Simulation summary

At the DFT-r2SCAN level, Ni3Ti-type Pd3Zr shows a shear modulus of 85.1 GPa, a Young's modulus of 222 GPa, a Poisson ratio of 0.30, a density of 10.7 g/cm³, a hydrostatic bulk modulus of 187 GPa and a universal anisotropy index of 0.09.

According to DFT-r2SCAN, Cu3InSe4 (I-42m) has a shear modulus of 16.5 GPa, a Young's modulus of 45.9 GPa, a Poisson ratio of 0.39, a density of 5.80 g/cm³, a hydrostatic bulk modulus of 68.8 GPa and a universal anisotropy index of 1.6.

At the DFT-r2SCAN level, Fe6Ge2Si (P-62m) shows a shear modulus of 68 GPa and a Young's modulus of 180 GPa.

According to DFT-r2SCAN, Al5Au3Sr2 (Ibam) has a shear modulus of 34.9 GPa, a Young's modulus of 90.9 GPa, a Poisson ratio of 0.30, a density of 7.05 g/cm³, a hydrostatic bulk modulus of 76.0 GPa and a universal anisotropy index of 0.38.

At the DFT-r2SCAN level, MgPt9Ta2 (P4/mmm) shows a shear modulus of 114 GPa, a Young's modulus of 296 GPa, a Poisson ratio of 0.30, a density of 19.1 g/cm³, a hydrostatic bulk modulus of 247 GPa and a universal anisotropy index of 0.18.

At the DFT-r2SCAN level, CNi2SiY2 (Immm) shows a shear modulus of 49.8 GPa, a Young's modulus of 132 GPa, a Poisson ratio of 0.33, a density of 5.60 g/cm³, a hydrostatic bulk modulus of 125 GPa and a universal anisotropy index of 2.0.

At the r²SCAN+U level, HfMg2MnO6 (R3) shows a shear modulus of 110 GPa, a Young's modulus of 277 GPa, a Poisson ratio of 0.26, a density of 6.02 g/cm³, a hydrostatic bulk modulus of 192 GPa and a universal anisotropy index of 0.06.

According to DFT-r2SCAN, Ba2LaO6Pt (Fm-3m) has a shear modulus of 48.9 GPa, a Young's modulus of 131 GPa, a Poisson ratio of 0.34, a density of 7.39 g/cm³, a hydrostatic bulk modulus of 135 GPa and a universal anisotropy index of 1.8.

According to DFT-r2SCAN, Sc2CoGa2 (C2/m) has a shear modulus of 41.3 GPa, a Young's modulus of 108 GPa, a Poisson ratio of 0.31, a density of 5.51 g/cm³, a hydrostatic bulk modulus of 91.9 GPa and a universal anisotropy index of 2.4.

According to r²SCAN+U, Sr2TaMoO6 (P21/c) has a shear modulus of 83.5 GPa, a Young's modulus of 215 GPa, a Poisson ratio of 0.29, a density of 6.93 g/cm³, a hydrostatic bulk modulus of 171 GPa and a universal anisotropy index of 0.23.

According to r²SCAN+rVV10, Ba2HfMnSe5 (Cmc2_1) has a shear modulus of 22.6 GPa, a Young's modulus of 57.7 GPa, a Poisson ratio of 0.28, a density of 5.96 g/cm³, a hydrostatic bulk modulus of 42.1 GPa and a universal anisotropy index of 0.54.

According to DFT-r2SCAN, B2V3 (P4/mbm) has a shear modulus of 214 GPa, a Young's modulus of 508 GPa, a Poisson ratio of 0.19, a density of 5.93 g/cm³, a hydrostatic bulk modulus of 270 GPa and a universal anisotropy index of 0.06. Experimentally, it has a density of 5.75 g/cm³ (tetragonal, theoretical (X-ray) density).

At the DFT-r2SCAN level, Ni3Si2Sr (P6_3/mmc) shows a shear modulus of 48.6 GPa, a Young's modulus of 127 GPa, a Poisson ratio of 0.31, a density of 5.62 g/cm³, a hydrostatic bulk modulus of 107 GPa and a universal anisotropy index of 0.47.

At the DFT-r2SCAN level, TiMnCoPt (Pmmm) shows a shear modulus of 71.0 GPa, a Young's modulus of 186 GPa, a Poisson ratio of 0.31, a density of 10.6 g/cm³, a hydrostatic bulk modulus of 157 GPa and a universal anisotropy index of 1.6.

At the DFT-r2SCAN level, Bi2(SeO3)2(SeO4) (C2/c) shows a shear modulus of 22.1 GPa, a Young's modulus of 54.8 GPa, a Poisson ratio of 0.24, a density of 6.00 g/cm³, a hydrostatic bulk modulus of 33.4 GPa and a universal anisotropy index of 1.6.

According to r²SCAN+rVV10, Se2W (P6_3mc) has a shear modulus of 30.8 GPa, a Young's modulus of 76.7 GPa, a Poisson ratio of 0.25, a density of 9.07 g/cm³, a hydrostatic bulk modulus of 35.4 GPa and a universal anisotropy index of 8.4. Experiment gives Se2W (P63/mmc) a Young's modulus of 258.6 GPa (monolayer), a density of 9.2 g/cm³ and a bulk modulus of 72 GPa.

At the DFT-r2SCAN level, CuOSeSr (P6_3mc) shows a shear modulus of 23.8 GPa, a Young's modulus of 63.3 GPa, a Poisson ratio of 0.33, a density of 5.17 g/cm³, a hydrostatic bulk modulus of 61.6 GPa and a universal anisotropy index of 0.09.

At the r²SCAN+U level, Fe2O5Ti (C2/m) shows a shear modulus of 50 GPa and a Young's modulus of 132 GPa.

According to DFT-r2SCAN, AgAu3Mg2 (P4/mmm) has a shear modulus of 25.0 GPa, a Young's modulus of 69.3 GPa, a Poisson ratio of 0.39, a density of 11.9 g/cm³, a hydrostatic bulk modulus of 102 GPa and a universal anisotropy index of 8.9.

According to r²SCAN+U, AsCoO4 (I4_1md) has a shear modulus of 126 GPa, a Young's modulus of 323 GPa, a Poisson ratio of 0.28, a density of 6.12 g/cm³, a hydrostatic bulk modulus of 241 GPa and a universal anisotropy index of 4.9.

At the r²SCAN+rVV10 level, ordered YTe0.5Se0.375S0.125 (R-3m) shows a shear modulus of 35.5 GPa, a Young's modulus of 92.1 GPa, a Poisson ratio of 0.30, a density of 5.96 g/cm³, a hydrostatic bulk modulus of 75.9 GPa and a universal anisotropy index of 2.7.

At the r²SCAN+rVV10 level, InMgSc (P-62m) shows a shear modulus of 45 GPa and a Young's modulus of 110 GPa.

According to DFT-r2SCAN, Ag3LiO6PbTi (C2) has a shear modulus of 28 GPa and a Young's modulus of 76 GPa.

At the r²SCAN+rVV10 level, C10H6CuN6O8 (P-1) shows a shear modulus of 8.9 GPa, a Young's modulus of 23.3 GPa, a Poisson ratio of 0.30, a density of 2.08 g/cm³, a hydrostatic bulk modulus of 16.9 GPa and a universal anisotropy index of 11.

At the DFT-r2SCAN level, Cl16SiZn6 (I-43m) shows a shear modulus of 6 GPa and a Young's modulus of 16 GPa.

According to DFT-r2SCAN, Ag4Ba2GaZn3 (P-4m2) has a shear modulus of 9.5 GPa, a Young's modulus of 27.0 GPa, a Poisson ratio of 0.41, a density of 6.93 g/cm³, a hydrostatic bulk modulus of 51.9 GPa and a universal anisotropy index of 11.

According to DFT-r2SCAN, HfNiRhSn (F-43m) has a shear modulus of 37.8 GPa, a Young's modulus of 106 GPa, a Poisson ratio of 0.40, a density of 11.8 g/cm³, a hydrostatic bulk modulus of 180 GPa and a universal anisotropy index of 2.5.

According to DFT-r2SCAN, NaNbO2F2 (P21/c) has a shear modulus of 19.2 GPa, a Young's modulus of 51.0 GPa, a Poisson ratio of 0.32, a density of 3.88 g/cm³, a hydrostatic bulk modulus of 45.3 GPa and a universal anisotropy index of 4.2.

According to DFT-r2SCAN, CuRu2Sc3 (P4/mmm) has a shear modulus of 55.4 GPa, a Young's modulus of 145 GPa, a Poisson ratio of 0.31, a density of 6.70 g/cm³, a hydrostatic bulk modulus of 126 GPa and a universal anisotropy index of 0.18.

At the r²SCAN+rVV10 level, SSbY2 (R-3m) shows a shear modulus of 49.7 GPa, a Young's modulus of 123 GPa, a Poisson ratio of 0.24, a density of 5.50 g/cm³, a hydrostatic bulk modulus of 79.5 GPa and a universal anisotropy index of 1.1.

At the DFT-r2SCAN level, Au6Mn2Rh (C2/m) shows a shear modulus of 41.2 GPa, a Young's modulus of 113 GPa, a Poisson ratio of 0.37, a density of 15.5 g/cm³, a hydrostatic bulk modulus of 146 GPa and a universal anisotropy index of 0.88.

According to DFT-r2SCAN, CFeGe2MnSc2 (Cm) has a shear modulus of 67.1 GPa, a Young's modulus of 168 GPa, a Poisson ratio of 0.25, a density of 5.70 g/cm³, a hydrostatic bulk modulus of 110 GPa and a universal anisotropy index of 0.45.